Simulation summary

r2SCAN shifted to the HSE06 gap predicts that Cr₃Tl₂O₁₂ [Pbcn] has a refractive index along the a axis at 589 nm of 2.29, a nb(589 nm) of 2.29 and a refractive index along the c axis at 589 nm of 2.31.
r2SCAN shifted to the HSE06 gap gives VSbSe₄O₁₂ [P2₁/c] a 589 nm refractive index along an indicatrix axis inclined at 28° to a of 1.87, a nb(589 nm) of 1.89 and a RI at 589 nm (27° from the c axis) of 1.89.